First-principles data

Crystal  Symmetry  Method  Result
Sc3Ti5N8  R-3m  r²SCAN  isochoric heat capacity (50 K) 14 J/(mol K); isochoric heat capacity (100 K) 80 J/(mol K); isochoric heat capacity (200 K) 216 J/(mol K); isochoric heat capacity (298 K) 293 J/(mol K); isochoric heat capacity (600 K) 368 J/(mol K); isochoric heat capacity (1000 K) 387 J/(mol K)
V2WRu  Fm-3m  r²SCAN  energy above hull 39 meV/atom; cohesive energy 6.14 eV/atom; states at Fermi level 0.34 per eV per atom; unenhanced Sommerfeld coefficient 3.20 mJ/(mol K²); density 11.6 g/cm³; formation energy with spin-orbit coupling -0.234 eV/atom
Ca3PtZn3  C2/m  r²SCAN  energy above hull 34 meV/atom; cohesive energy 2.84 eV/atom; states at Fermi level 0.54 per eV per atom; unenhanced Sommerfeld coefficient 8.96 mJ/(mol K²); density 5.16 g/cm³; formation energy with spin-orbit coupling -0.497 eV/atom
CsAc3F10  Fm-3m  r²SCAN  vibrational entropy (50 K) 67 J/(mol K); vibrational entropy (100 K) 175 J/(mol K); vibrational entropy (200 K) 350 J/(mol K); vibrational entropy (298 K) 473 J/(mol K); vibrational entropy (600 K) 706 J/(mol K); vibrational entropy (1000 K) 882 J/(mol K)
Cu8Ga3  C2/m  r²SCAN  energy above hull 14 meV/atom; cohesive energy 3.70 eV/atom; states at Fermi level 0.27 per eV per atom; unenhanced Sommerfeld coefficient 6.9 mJ/(mol K²); density 8.86 g/cm³
Hf2CrMn2Fe  C2/m  PBEsol+DMFT  electronic heat capacity coefficient γ 54.468 mJ/(mol K²)
Li3CuU2S6  P-1  r²SCAN  energy above hull 43 meV/atom; cohesive energy 4.61 eV/atom; states at Fermi level 0.18 per eV per atom; unenhanced Sommerfeld coefficient 4.9 mJ/(mol K²); density 5.08 g/cm³; formation energy with spin-orbit coupling -1.506 eV/atom
Mg2ZnSeS2  Cmc2_1  r²SCAN  isochoric heat capacity (50 K) 33.6 J/(mol K); isochoric heat capacity (100 K) 75.6 J/(mol K); isochoric heat capacity (200 K) 120.0 J/(mol K); isochoric heat capacity (298 K) 134.4 J/(mol K); isochoric heat capacity (600 K) 145.8 J/(mol K); isochoric heat capacity (1000 K) 148.2 J/(mol K)
Pt3Zn2Al  P-3m1  r²SCAN  energy above hull 65 meV/atom; cohesive energy 4.66 eV/atom; states at Fermi level 0.39 per eV per atom; unenhanced Sommerfeld coefficient 5.58 mJ/(mol K²); density 14.45 g/cm³; formation energy with spin-orbit coupling -0.696 eV/atom
Sr6Zn5In  Cmmm  r²SCAN  energy above hull 46 meV/atom; cohesive energy 1.94 eV/atom; states at Fermi level 0.67 per eV per atom; unenhanced Sommerfeld coefficient 18.8 mJ/(mol K²); density 4.45 g/cm³
rock-salt yttrium antimonide (YSb)  Fm-3m  r2SCAN+rVV10  specific heat at 300 K 0.233 J/(g K); electrons part of heat capacity 0.2 J/(mol K)
MgAg8Au2  C2/m  r²SCAN  energy above hull 52 meV/atom; cohesive energy 2.95 eV/atom; states at Fermi level 0.26 per eV per atom; unenhanced Sommerfeld coefficient 6.8 mJ/(mol K²); density 11.14 g/cm³; formation energy with spin-orbit coupling -0.082 eV/atom